First-principles data

We ran HSE06 + spin-orbit coupling on Sn2SeS3 (Pm) and found that its intrinsic thermopower along the most conductive direction at 900 K is -114 uV/K, its intrinsic Seebeck coefficient along the second most conductive axis at 900 K is -1026 uV/K and its S (undoped, third-best conducting axis, 900 K) is -362 uV/K. When a germanium-on-boron substitution (GeB) (site 2 of 2) in orthorhombic strontium tetraborate (No. 31) (site fraction 1/16) is calculated with DD-r2SCANH, the calculated E_LUMO − E_HOMO is 4.335 eV, the total spin moment ms of the cell is 1 Bohr magnetons and the max. atomic spin moment ms is 0.175 Bohr magnetons. When α-aluminum arsenate (-0.75% biaxial strain parallel to (0001)) is calculated with PET-OMat-S (machine-learned potential), the E(ε) − E(0) is 0.316 meV per atom and the mean in-plane stress σ∥ (positive = tensile) is -0.465 GPa. We ran HSE06 hybrid DFT on orthorhombic Al2AsSb (No. 31) (under 6 GPa) and found that its calculated minimum direct band gap is 1.346 eV. We ran r2SCAN with HSE06 band edges on a strontium-on-potassium substitution (SrK) in rhombohedral K7BaY2B15O30 (No. 155) (9d: 0.49, 0, 0) (remark: further charges may be stable) and found that its number of unpaired electrons in the +1 charge state is 0.00 and its number of unpaired electrons in the 0 charge state is 1. When orthorhombic Ca2IrB10 (No. 55) is calculated with r2SCAN meta-GGA, the imaginary dielectric function ε2 (interband only) at 3 eV is 7.4 and the imaginary dielectric function ε2 (interband only) at 5 eV is 6.0. We ran r2SCAN+rVV10 with HSE06 band edges on a nitrogen-on-selenium substitution (NSe) in orthorhombic WMoSe4 (No. 35) (4e site (0, 0.38, 0.83)) and found that its (0/-1) defect level above the top of the valence band is 0.33 eV and its (0/-1) defect level below the bottom of the conduction band is 1.17 eV. When alpha-bismuth(III) oxide (No. 14) (+0.8% biaxial strain parallel to (001)) is calculated with DFT (PBEsol) (remark: without LO-TO splitting), the ω_max(Γ) is 519 cm⁻¹.